Calculated properties

At the r2SCAN+U level, SrCo2O4 (Pmmn) shows an a-axis hole effective mass of 2.8 m0, a hole effective mass along b of 3.3 m0 and a hole effective mass along c of 4.7 m0.
According to r2SCAN+U+rVV10, NaTlFe2I8 (No. 12) has a hole effective mass along b of 2.5 m0, a hole effective mass at 17° from [10−1] of 4.4 m0 and a hole effective mass at 21 degrees from the direction perpendicular to the ab plane of 6.8 m0.